crystal & symmetry & system & functional & result \\
\hline
Sr$_2$NiTaO$_6$ & Fm$\bar{3}$m & FM & MS-PBEl & magnetic moment 0.10 μB/atom \\
GaAl$_5$PAs$_5$ & P3m1 & - & GW (G0W0 from r2SCAN) & calculated minimum direct band gap 2.395 eV \\
Hf$_2$TaSe$_3$Te$_3$ & P3m1 & - & HSEsol & D(E) averaged from about 0.4 eV below to about 0.4 eV above E$_F$ 0.290 states/eV per atom \\
CrSi$_2$ (chromium disilicide) & I4/mmm & - & r2SCAN+rVV10 with HSE06's edges & n-type Schottky barrier height on GaN(10$\bar{1}$0) (r2SCAN+rVV10 with HSE06 band edges) 0.98 eV; p-type Schottky barrier height on GaN(10$\bar{1}$0) (r2SCAN+rVV10 with HSE06 band edges) 2.27 eV \\